Computed values

## Sr3Lu2O6 (#139), p-type conduction
HSE06+SOC results
Seebeck coefficient at 600 K and a carrier concentration of 1e+18 cm⁻³: 722 uV/K
Seebeck coefficient at 600 K and a carrier concentration of 1e+19 cm⁻³: 524 uV/K
Seebeck coefficient at 600 K and a carrier concentration of 1e+20 cm⁻³: 331 uV/K
Seebeck coefficient at 600 K and a carrier concentration of 1e+21 cm⁻³: 169 uV/K

## MgAgGaTe3 (Cm)
HSE03 results
Debye temperature (elastic): 181.7 K

## Sr2Pd2In (C2/c)
DFT-r2SCAN results
TCR at 300 K: 0.34 % per K
electrical resistivity at 77 K: 5.6 μΩ cm
electrical resistivity ρ at 300 K of a 8 nm wire oriented along the most favourable of the three axes: 50 μΩ cm
electronic mean free path λ at T = 300 K weighted by contribution to the current: 15 nm
Drude scattering time τ at 300 K: 27 fs
electronic part of the thermal conductivity at 300 K derived from the electrical resistivity via the W–F law: 27 W m⁻¹ K⁻¹

## monolayer PtTe2 on AuIn2(111)
r2SCAN+rVV10 results
work of separation without relaxation: 0.612 J m-2
vertical distance between the monolayer and the surface: 2.69 Å
contact work function: 4.19 eV
shift of the vacuum level caused by the 2D overlayer: 0.312 eV

## AgBiSe2 (R-3m)
r2SCAN+rVV10 results
ΔE(VB1–VB2): 0.44 eV

## In4SnTe3 (I4/mcm)
r2SCAN+rVV10 results
localised surface plasmon Q factor (−ε_1/ε_2) for 633 nm light: 0.02
solar absorptivity of the opaque material: 38 %
VLT (10 nm film): 10 %
bandwidth of hyperbolic dispersion: 0.00 eV
mean imaginary part of the interband dielectric function from 800 to 2500 nm: 28

## aluminum fluoride (#204)
DFT-r2SCAN results
bulk/shear modulus ratio: 0.77
longitudinal sound velocity: 6.86 km/s
transverse elastic wave velocity v_t: 4.73 km/s
v_m: 5.14 km/s
Debye characteristic temperature: 688 K
minimum phonon thermal conductivity: 1.8 W m⁻¹ K⁻¹

## HgInAlTe4 (I-4)
DFT-PBEsol results
lowest zone-centre optic mode frequency (negative when imaginary): 40.59 cm^-1

## W10O29 (P2/m)
RPBE results
site-resolved spin magnetic moment of W: 0.00 μB

## MoBiF6 (#148)
DFT-HSE06 results
computed max. energy gap near E_F: 3.458 eV
computed HOMO-LUMO gap: 3.458 eV
largest single-site spin moment (m_max): 2.014 μB

## LiZn(111) with a Ta4AlC3(0001) overlayer
r2SCAN+rVV10 results
work of separation (WoS): 2.52 J m-2
d_min (film–substrate): 2.66 Å
contact potential across the interface: 1.96 eV

## InB3P3As (#8)
DFT-PBEsol results
electronic DOS in a window of about ±0.2 eV centered on the Fermi energy: 0.065 states/eV per atom

## Be2BO3H (#167), (0001) plane strained biaxially by -1.5%
DFT-HSE06 results
volume per atom: 9.4 Å³/atom

## ZrHf2Se (#63)
DFT (LDA) results
electronic DOS in a window of about ±0.4 eV centered on the Fermi energy: 0.649 states/eV per atom

## SrZr(PO4)2 (#2), nitrogen at the oxygen position (NO), Wyckoff position 2i (0.19, 0.42, 0.97)
r2SCAN with HSE06 band edges results
N_unpaired (q = +3): 0.00
N_unpaired (q = +2): 1
N_unpaired (q = +1): 0.00
N_unpaired (q = 0): 1
N_unpaired (q = -1): 0.00

## Pd2Pt (#139)
DFT-r2SCAN results
mean imaginary part of the interband dielectric function from 800 to 2500 nm: 47